Calculated properties

Compound & Symmetry & Method & Result \\
\hline
MnSi & P21/c & DFT-r2SCAN & field gradient Vzz (Mn) 2.79 ×10²¹ V/m²; field gradient's asymmetry (Mn) 0.54; quadrupole coupling size (Mn) 22.3 MHz; highest NQR line (Mn) 6.35 MHz; field gradient Vzz (Si) 2.20 ×10²¹ V/m²; field gradient's asymmetry (Si) 0.47 \\
tetragonal Pd$_4$Au$_3$Zn intermetallic & #139 & DFT-r2SCAN & field gradient Vzz (Pd) -2.12 ×10²¹ V/m²; field gradient's asymmetry (Pd) 0.17; quadrupole coupling size (Pd) 33.8 MHz; highest NQR line (Pd) 10.1 MHz; field gradient Vzz (Zn) -0.67 ×10²¹ V/m²; field gradient's asymmetry (Zn) 0.00 \\
Sc2ReSi2 & P4/mbm & DFT-r2SCAN & field gradient Vzz (Sc) -1.58 ×10²¹ V/m²; field gradient's asymmetry (Sc) 0.50; quadrupole coupling size (Sc) 8.43 MHz; highest NQR line (Sc) 1.76 MHz; field gradient Vzz (Re) 33.9 ×10²¹ V/m²; field gradient's asymmetry (Re) 0.00 \\
monoclinic Mg$_2$PdAu$_2$ intermetallic & #12 & DFT-r2SCAN & field gradient Vzz (Mg) 0.78 ×10²¹ V/m²; field gradient's asymmetry (Mg) 0.06; quadrupole coupling size (Mg) 3.73 MHz; highest NQR line (Mg) 1.12 MHz; field gradient Vzz (Pd) -6.22 ×10²¹ V/m²; field gradient's asymmetry (Pd) 0.07 \\
YAg2 & Imma & DFT-r2SCAN & field gradient Vzz (Y) -0.38 ×10²¹ V/m²; field gradient's asymmetry (Y) 0.47; field gradient Vzz (Ag) 8.85 ×10²¹ V/m²; field gradient's asymmetry (Ag) 0.29 \\
tetragonal NiPdCuSn intermetallic & #119 & DFT-r2SCAN & field gradient Vzz (Ni) 2.57 ×10²¹ V/m²; field gradient's asymmetry (Ni) 0.00; quadrupole coupling size (Ni) 10.1 MHz; highest NQR line (Ni) 5.04 MHz; field gradient Vzz (Pd) 3.86 ×10²¹ V/m²; field gradient's asymmetry (Pd) 0.00 \\
HfZrAu6 & Pmm2 & DFT-r2SCAN & field gradient Vzz (Zr) 1.07 ×10²¹ V/m²; field gradient's asymmetry (Zr) 0.07 \\
orthorhombic Rb$_2$CeNb$_2$O$_7$ (rubidium cerium niobium oxide) & #63 & r2SCAN+U & field gradient Vzz (Rb) 2.63 ×10²¹ V/m²; field gradient's asymmetry (Rb) 0.19; quadrupole coupling size (Rb) 8.49 MHz; highest NQR line (Rb) 4.27 MHz; field gradient Vzz (Nb) -4.42 ×10²¹ V/m²; field gradient's asymmetry (Nb) 0.24 \\
monoclinic Eu$_2$KSi$_4$O$_{10}$F & #14 & DFT-r2SCAN & field gradient Vzz (K) -0.86 ×10²¹ V/m²; field gradient's asymmetry (K) 0.25; quadrupole coupling size (K) 1.25 MHz; highest NQR line (K) 0.631 MHz; field gradient Vzz (F) -1.86 ×10²¹ V/m²; field gradient's asymmetry (F) 0.32 \\
Pd7InGe2 & I4/mmm & DFT-r2SCAN & field gradient Vzz (In) -0.87 ×10²¹ V/m²; field gradient's asymmetry (In) 0.00; quadrupole coupling size (In) 16.3 MHz; highest NQR line (In) 2.72 MHz; field gradient Vzz (Ge) -0.50 ×10²¹ V/m²; field gradient's asymmetry (Ge) 0.00 \\
monoclinic FeV$_2$O$_6$ (iron vanadium oxide) & #14 & r2SCAN+U & field gradient Vzz (Fe) -4.56 ×10²¹ V/m²; field gradient's asymmetry (Fe) 0.55 \\
La4O2Se3 & C2/m & DFT-r2SCAN & field gradient Vzz (O) 0.40 ×10²¹ V/m²; field gradient's asymmetry (O) 0.02; quadrupole coupling size (O) 0.246 MHz; highest NQR line (O) 0.074 MHz \\
orthorhombic Sr$_2$BiS$_4$ (strontium bismuth sulfide) & #55 & r2SCAN+rVV10 & field gradient Vzz (Sr) -3.60 ×10²¹ V/m²; field gradient's asymmetry (Sr) 0.98; quadrupole coupling size (Sr) 26.5 MHz; highest NQR line (Sr) 4.06 MHz; field gradient Vzz (Bi) -23.9 ×10²¹ V/m²; field gradient's asymmetry (Bi) 0.09 \\
tetragonal MgRb$_2$GeTe$_4$ & #121 & r2SCAN+rVV10 & field gradient Vzz (Te) 54.9 ×10²¹ V/m²; field gradient's asymmetry (Te) 0.29 \\
orthorhombic LaHo$_2$TaO$_7$ (lanthanum holmium tantalum oxide) & #63 & DFT-r2SCAN & field gradient Vzz (La) 17.9 ×10²¹ V/m²; field gradient's asymmetry (La) 0.65; quadrupole coupling size (La) 88.9 MHz; highest NQR line (La) 18.2 MHz; field gradient Vzz (Ta) 30.5 ×10²¹ V/m²; field gradient's asymmetry (Ta) 0.23 \\
FeTi6S12 & C2/m & DFT-r2SCAN & field gradient Vzz (Fe) -5.08 ×10²¹ V/m²; field gradient's asymmetry (Fe) 0.44 \\